Calculated properties

According to r2SCAN+rVV10, single-layer InSe contacted by Tl (0001) has a unrelaxed work of separation of 0.399 J/m², a spacing of 3.14 Å, a work function of the contact of 3.61 eV and a change of vacuum level on adding the sheet of 0.576 eV.
At the r2SCAN+rVV10 level, single-layer ZrNCl contacted by TiN (110) (remark: the sheet didn't stay whole) shows a unrelaxed work of separation of 1.30 J/m², a spacing of 2.37 Å, a work function of the contact of 3.11 eV and a change of vacuum level on adding the sheet of 1.43 eV.
At the r2SCAN+rVV10 level, single-layer α-In₂Se₃ (octahedral In down) contacted by NiAl (110) (remark: the sheet didn't stay whole) shows a unrelaxed work of separation of 1.81 J/m², a spacing of 2.12 Å, a work function of the contact of 4.88 eV and a change of vacuum level on adding the sheet of -0.0970 eV.
At the r2SCAN+rVV10 level, single-layer GaTe contacted by Pt (111) shows a unrelaxed work of separation of 1.28 J/m², a spacing of 2.42 Å, a work function of the contact of 5.82 eV and a change of vacuum level on adding the sheet of -1.36 eV.
According to r2SCAN+rVV10, single-layer GaS contacted by TiSe₂ has a unrelaxed work of separation of 0.273 J/m², a spacing of 3.238 Å, a work function of the contact of 5.523 eV and a change of vacuum level on adding the sheet of -0.142 eV.
According to r2SCAN+rVV10, monolayer WSi2N4 on Y(0001) (remark: the sheet didn't stay whole) has a unrelaxed work of separation of 2.17 J/m², a spacing of 2.62 Å, a work function of the contact of 3.17 eV and a change of vacuum level on adding the sheet of 0.810 eV.
At the r2SCAN+rVV10 level, single-layer Sb₂Te₃ contacted by Au (100) shows a unrelaxed work of separation of 0.928 J/m², a spacing of 2.507 Å, a work function of the contact of 5.174 eV and a change of vacuum level on adding the sheet of -0.739 eV.
At the r2SCAN+rVV10 level, single-layer ZrS₃ contacted by Ir (100) (remark: the sheet didn't stay whole) shows a unrelaxed work of separation of 2.856 J/m², a spacing of 2.047 Å, a work function of the contact of 5.741 eV and a change of vacuum level on adding the sheet of -0.788 eV.
According to r2SCAN+rVV10, single-layer h-BN contacted by Sc (0001) has a unrelaxed work of separation of 1.622 J/m², a spacing of 2.262 Å, a work function of the contact of 3.676 eV and a change of vacuum level on adding the sheet of -0.779 eV.
According to r2SCAN+rVV10, monolayer WSe2 on NiTe2 has a unrelaxed work of separation of 0.295 J/m², a spacing of 3.56 Å, a work function of the contact of 4.66 eV and a change of vacuum level on adding the sheet of -0.109 eV.
At the r2SCAN+rVV10 level, single-layer MoSSe (S side down) contacted by Pd (110) shows a unrelaxed work of separation of 1.683 J/m², a spacing of 2.133 Å and a work function of the contact of 4.811 eV.
At the r2SCAN+rVV10 level, single-layer Sb₂Te₃ contacted by 1T-TaS₂ shows a unrelaxed work of separation of 0.296 J/m², a spacing of 3.306 Å, a work function of the contact of 5.204 eV and a change of vacuum level on adding the sheet of -0.323 eV.
According to r2SCAN+rVV10, monolayer WSi2N4 on TiSe2 has a unrelaxed work of separation of 0.299 J/m², a spacing of 3.38 Å, a work function of the contact of 5.45 eV and a change of vacuum level on adding the sheet of -0.301 eV.
At the r2SCAN+rVV10 level, single-layer Bi₂Te₃ contacted by ZrC (100) shows a unrelaxed work of separation of 0.536 J/m², a spacing of 3.05 Å, a work function of the contact of 4.01 eV and a change of vacuum level on adding the sheet of 0.289 eV.
At the r2SCAN+rVV10 level, single-layer PdSe₂ contacted by As (0001) shows a unrelaxed work of separation of 0.304 J/m², a spacing of 3.01 Å, a work function of the contact of 4.55 eV and a change of vacuum level on adding the sheet of 0.0754 eV.
At the r2SCAN+rVV10 level, single-layer ZrS₃ contacted by Bi (0001) shows a unrelaxed work of separation of 0.303 J/m², a spacing of 3.29 Å, a work function of the contact of 4.067 eV and a change of vacuum level on adding the sheet of 0.680 eV.
At the r2SCAN+rVV10 level, single-layer WSSe (Se side down) contacted by IrTe₂ shows a unrelaxed work of separation of 0.323 J/m², a spacing of 3.448 Å, a work function of the contact of 5.098 eV and a change of vacuum level on adding the sheet of 0.335 eV.
At the r2SCAN+rVV10 level, single-layer PdSe₂ contacted by Re (0001) (remark: the sheet didn't stay whole) shows a unrelaxed work of separation of 4.00 J/m², a spacing of 2.10 Å, a work function of the contact of 5.04 eV and a change of vacuum level on adding the sheet of 0.186 eV.
According to r2SCAN+rVV10, single-layer InSe contacted by Pt (111) has a unrelaxed work of separation of 0.944 J/m², a spacing of 2.43 Å, a work function of the contact of 5.86 eV and a change of vacuum level on adding the sheet of -1.12 eV.